DFT-r2SCAN run on Ni1 Pt4 Ru1 Si4 (Amm2, #38), uniaxial strain ∥ [100]: +0.5% finished: maximum distance from Ru to its first-shell neighbors = 2.772 Å, mean strain normal to the load axis = -0.220 %